Computed values

Within DFT (PBEsol), FeCo3Ni8 intermetallic (P-31m) is found to have a polycrystalline transverse sound velocity of 3.423 km s⁻¹ and a Debye temperature Θ_D from the average sound velocity of 520.4 K.
the calcium magnesium selenide Ca2MgSe3 (Cc) was studied in DFT (PBEsol), where its polycrystalline transverse sound velocity equals 1.407 km s⁻¹ and its Debye temperature Θ_D from the average sound velocity equals 150.8 K.
SrPtH4 (Immm) was studied in DFT (PBEsol), where its polycrystalline transverse sound velocity equals 1.727 km s⁻¹ and its Debye temperature Θ_D from the average sound velocity equals 252.4 K.
the lanthanum aluminum silicide La2Al3Si (Pmm2) was studied in DFT (PBEsol), where its polycrystalline transverse sound velocity equals 3.452 km s⁻¹ and its Debye temperature Θ_D from the average sound velocity equals 396.5 K.
Within DFT (PBEsol), CuAuIn2Te4 (I-4) is found to have a polycrystalline transverse sound velocity of 1.649 km s⁻¹ and a Debye temperature Θ_D from the average sound velocity of 175.4 K.
the barium calcium molybdenum oxide BaCaMo2O8 (I-4) was studied in PET-OMat-S (machine-learned potential), where its polycrystalline transverse sound velocity equals 2.282 km s⁻¹ and its Debye temperature Θ_D from the average sound velocity equals 305.8 K.
CsRb3Ca4As2Sb2 (I4mm) was studied in SevenNet-0+D3(BJ) (machine-learned potential), where its polycrystalline transverse sound velocity equals 1.454 km s⁻¹ and its Debye temperature Θ_D from the average sound velocity equals 145.3 K.
Within DFT (PBEsol), the scandium aluminum nitride ScAl2N3 (Imm2) is found to have a polycrystalline transverse sound velocity of 4.664 km s⁻¹ and a Debye temperature Θ_D from the average sound velocity of 686.0 K.
Within PET-MAD-S 1.6 (machine-learned potential), the barium calcium tin antimonide BaCa3Sn2Sb4 (C2) is found to have a polycrystalline transverse sound velocity of 1.915 km s⁻¹ and a Debye temperature Θ_D from the average sound velocity of 202.1 K.
Within DFT (PBEsol), GaAl3SbAs3 (R3m) is found to have a polycrystalline transverse sound velocity of 2.954 km s⁻¹ and a Debye temperature Θ_D from the average sound velocity of 338.0 K.